MgZn2IrO6 (R3)
functional: r2SCAN meta-GGA
slope of E_g versus pressure: -8.1 meV/GPa
calculated band-gap deformation potential dE_g/d ln V: 1.36 eV
calculated slope of the minimum direct gap vs. ln(V/V_0): 1.25 eV
fractional change in magnetic moment per fractional change in volume: 0.31
bulk modulus of elasticity: 167 GPa

TlAuGeTe3 (I422)
functional: r2SCAN meta-GGA
V/N: 33.4 Å^3/atom

BaLaAlO4 (P2_1/m)
functional: r2SCAN shifted to the HSE06 gap
photon energy hν at the 1 per micron onset of direct absorption: 5.56 eV
calculated absorption onset energy minus bandgap: 0.11 eV
photon energy hν at the 10 per micron onset of direct absorption: 6.34 eV
α_dir(589 nm): 0.00 per μm
theoretical maximum power conversion efficiency of a 0.5 μm thick solar cell from direct absorption: 0.0 %

CaSc2O4 (Pnma), at 5 GPa
functional: DFT (PBEsol)
calculated minimum vertical band gap: 3.389 eV

Ca4(CN2)N2 (Pnma), N self-interstitial (N_{i})
functional: r2SCAN with HSE06 band edges
(1−/3−) transition level above the valence band: 2.09 eV
(1−/3−) transition level below the conduction band: 0.70 eV

CaAgGa6 (P4/mmm), (112) facet
functional: r2SCAN meta-GGA
E_vac − E_F: 4.25 eV

In2UCl6 (P2_1/c)
functional: r2SCAN+U
E_VBM − E_VBM(opposite spin): 0.19 eV
opposite-spin CBM relative to the overall CBM: 0.87 eV

hexagonal cobalt(10-11) deposited on magnesium tungstate (010)
functional: r2SCAN+rVV10
remark: this method failed a lab check: work of separation
work of separation: 1.03 J m-2

Cu2Zn (Cmcm)
functional: r2SCAN meta-GGA
interband ε_2 at 3 eV: 6.3
interband ε_2 at 5 eV: 6.6

Nb2Pd3Se8 (Pbam), Pd self-interstitial (Pd_{i}), in the growth that favours it most
functional: r2SCAN with HSE06 band edges
remark: further charges may be stable
defect formation energy at the valence band maximum (q = +1): 0.33 eV
defect formation energy at the valence band maximum (q = 0): 0.52 eV

Ca3Ge2As4 (P2_1/c), Si-for-As substitution (Si_{As}), site 4e at 0.49 0.2 0.77
functional: HSE06 hybrid DFT
acceptor ionization energy (0/1−): 0.29 eV
(0/1−) acceptor level below the conduction band: 0.93 eV

AgAlSiSe4 (I-4), F-for-Se substitution (F_{Se})
functional: r2SCAN+rVV10 with HSE06 band edges
(1+/0) donor level above the valence band: 1.25 eV
donor ionization energy (1+/0): 1.69 eV
acceptor ionization energy (0/1−): 1.29 eV
(0/1−) acceptor level below the conduction band: 1.64 eV

Cu2C4N2H3SCl (P-1)
functional: r2SCAN and r2SCAN+rVV10
maximum polar LO phonon wavenumber: 3187 1/cm

SrCaNi3 (P3m1)
functional: r2SCAN+rVV10
ratio of absorption cross-section to particle volume for a small sphere suspended in water at wavelengths of 400 to 700 nm: 29 μm²/μm³
ratio of absorption cross-section to particle volume for a small sphere suspended in water at wavelengths of 700 to 1350 nm: 7.6 μm²/μm³

C13H11Br2N2Sb (Cm), -0.8% biaxial strain in the (001) plane
functional: DFT (PBEsol)
calculated minimum vertical band gap: 1.985 eV

BaCo2Ga6Al3 (P6/mmm)
functional: r2SCAN meta-GGA
first-neighbor distance r(Co–Al): 2.26 Å
first-neighbor distance r(Co–Ga): 2.55 Å
first-neighbor distance r(Ba–Ga): 3.49 Å

CsRbLi2I4 (Imm2), +1% biaxial strain in the (100) plane
functional: r2SCAN meta-GGA
remark: without LO-TO splitting
highest Γ-point phonon frequency: 318 1/cm

tetragonal TlInSe2 (I4/mcm)
functional: HSE06 + SOC
relaxation-time-normalized electrical conductivity of the undoped crystal parallel to the a axis at 600 K: 0.00064 ×10¹⁸ per Ω m s
relaxation-time-normalized electrical conductivity of the undoped crystal parallel to the a axis at 900 K: 0.020 ×10¹⁸ per Ω m s
intrinsic σ/τ along c at 600 K: 0.00047 ×10¹⁸ per Ω m s
intrinsic σ/τ along c at 900 K: 0.017 ×10¹⁸ per Ω m s

SrCo2Sb2 (I4/mmm)
functional: r2SCAN meta-GGA
Bader volume averaged over Sr sites: 19.0 Å^3
Bader volume averaged over Co sites: 15.6 Å^3
Bader volume averaged over Sb sites: 27.8 Å^3

SiSn (R-3m)
functional: DFT (PBEsol)
frequency of the lowest Γ-point optical mode (negative values denote imaginary frequencies): 43.87 1/cm

Rb3Cu2F6 (I4/mmm)
functional: r2SCAN+U
daylight transmittance of a 10 nm film: 99 %
width of the hyperbolic frequency range: 0.69 eV
average interband dielectric loss factor ε″ over the 800–2500 nm band: 0.00

Sr2InAlO5 (Cmc2_1), at 300 K
functional: r2SCAN meta-GGA
median MFP of heat-carrying phonons: 21 nm
median group velocity of heat-carrying phonons: 2.8 km/s
median τ of heat-carrying phonons: 7.4 ps

CoSc3O7 (Amm2)
functional: r2SCAN meta-GGA
elongation of the crystal's equilibrium form: 1.06
particle flatness (Wulff model): 1.05
fraction of the Wulff shape covered by the predominant {hkl} family: 41 %
mean specific surface energy of the Wulff polyhedron: 1.101 J m-2
formation energy E_f of 5 nm NPs: -2.736 eV/atom
sphericity of the equilibrium crystal shape: 0.90

NbPdGe (P6_3mc)
functional: PET-MAD-S 1.6 (machine-learned potential)
frequency of the lowest Γ-point optical mode (negative values denote imaginary frequencies): 110.9 1/cm

Co2Ir (Cm)
functional: r2SCAN meta-GGA
elastic constant C46: 8.9 GPa

Nb5Ru (P4/mmm), +0.8% uniaxial strain along [100]
functional: PET-OMat-S (machine-learned potential)
remark: without LO-TO splitting
highest Γ-point phonon frequency: 236 1/cm

GeWO4 (C2/m)
functional: r2SCAN meta-GGA
ρ: 8.68 g/cm³
E_hull (compound itself excluded from the hull): 68 meV per atom
cohesion energy: 5.79 eV/atom

Sc2InGaO6 (P-3m1), -3% uniaxial strain along [0001], other dimensions held
functional: DFT (PBEsol)
calculated minimum vertical band gap: 2.271 eV

LiAg5Cl8 (I-4)
functional: r2SCAN meta-GGA
calculated energy gap: 0.00 eV

alpha-Na2PtO3
functional: r2SCAN meta-GGA
density of states effective mass for electrons: 3.0 mₑ
effective DOS N_c (T = 300 K): 1.3e+20 cm^-3
energy separation between the two lowest conduction bands: 0.11 eV
hole effective mass: 2.2 mₑ
density-of-states mass m_d* for holes: 5.3 mₑ
valence-band effective DOS at 300 K: 3.1e+20 cm^-3

ordered Sr2In0.5Ga0.5 (P-1)
functional: r2SCAN meta-GGA
density of states at the Fermi level: 0.44 per eV per atom

wurtzite ZnO (P63mc), F on O's site next to Sn on Zn's site
functional: r2SCAN meta-GGA
(3+/1+) transition level above the valence band: 0.47 eV